Simulation summary

r²SCAN run on Zn4Mg3Ba2 (space group Cmce) finished: volume of the unit cell (Z = 4) = 927.0 Å³
r²SCAN run on GaNa2BO4 (space group P2_1/c) finished: volume of the unit cell (Z = 4) = 338.2 Å³, volume per atom = 10.57 Å³
PBE+U run on FeMnSiO4 (space group P2_12_12_1) finished: volume of the unit cell = 327.3 Å³, number of atoms in the cell = 28
GGA-PBEsol run on InGa3Sb2As2 (space group R3m) finished: volume of the unit cell (hexagonal axes, 24 atoms) = 647.8 Å³